Calculated properties

formula & space group & theory & result \\
\hline
LiAlTe2 & #156 & r²SCAN+D4 & volume of the conventional unit cell 118.2 Å³; number of formula units Z 1 \\
BaLa2Ta2N6 & #139 & r2SCAN & volume of the conventional unit cell (Z = 2) 355.3 Å³ \\
SiO2 & #15 & PBE0 & volume of the conventional unit cell 954.2 Å³; number of atoms in the cell 84 \\
Fe4Ni3Pt2 & #139 & r2SCAN & volume of the conventional unit cell 222.8 Å³; number of atoms in the cell 18 \\
Bi3FeO7 & #20 & r2SCAN & volume of the conventional unit cell (44 atoms) 600.6 Å³; volume per atom 13.65 Å³ \\
Ba2NbSnO6 & #87 & PBEsol & volume of the conventional unit cell (Z = 2) 292.5 Å³; volume per atom 14.62 Å³ \\
KIn3Br4 & #65 & rev-vdW-DF2 & volume of the conventional unit cell (Z = 2) 581.3 Å³; volume per atom 36.33 Å³ \\
baddeleyite-type NbON & - & r²SCAN+rVV10 & volume of the conventional unit cell (12 atoms) 127.8 Å³ \\
BaPdAgZn & #160 & r²SCAN+D3(BJ)-ATM & volume of the conventional unit cell (hexagonal axes, Z = 3) 293.0 Å³ \\
LiHS & #40 & r2SCAN & volume of the conventional unit cell (Z = 4) 188.6 Å³ \\
LiCu2VSe4 & #111 & BLYP & volume of the conventional unit cell 216.6 Å³; number of atoms in the cell 8 \\
Al4NP2As & #25 & HSE06 & volume of the conventional unit cell 142.8 Å³; number of atoms in the cell 8 \\
TaAl & #11 & PET-OMAD-S (machine-learned potential) & volume of the conventional unit cell (Z = 2) 65.30 Å³; volume per atom 16.32 Å³ \\
PbHf2SiO8 & #3 & CHGNet 0.3.0 (machine-learned potential) & volume of the conventional unit cell (12 atoms) 139.2 Å³ \\
Ca3BiTaO7 & #107 & PBE+D3(BJ) & volume of the conventional unit cell 387.8 Å³; number of formula units Z 2 \\
Ta2O5 & #59 & PBE & volume of the conventional unit cell 197.6 Å³; number of atoms in the cell 14; volume per atom 14.12 Å³ \\
ordered ZnS0.5Se0.5 & #160 & Stillinger-Weber (force field) & volume of the conventional unit cell (hexagonal axes) 257.1 Å³; number of atoms in the cell 12; volume per atom 21.42 Å³ \\
AgZn & R-3m & vdW-DF-cx & volume of the conventional unit cell (hexagonal axes) 93.66 Å³; number of formula units Z 3 \\
Ba2Rh2Ga3 & #14 & r2SCAN & volume of the conventional unit cell (Z = 2) 360.5 Å³ \\
In2GaAl3N6 & #8 & PBEsol & volume of the conventional unit cell 292.0 Å³; number of atoms in the cell 24 \\
NaCa2ZrF8 & #123 & r2SCAN & volume of the conventional unit cell 154.2 Å³; number of formula units Z 1 \\
FrHg2F7 & #65 & r²SCAN+rVV10 & volume of the conventional unit cell 362.6 Å³; number of formula units Z 2 \\
wurtz-kesterite Cu2ZnGeS4 & - & r²SCAN+rVV10 & volume of the conventional unit cell 293.1 Å³; number of formula units Z 2 \\
PdSn4 & #68 & PBEsol & volume of the conventional unit cell (Z = 4) 471.0 Å³ \\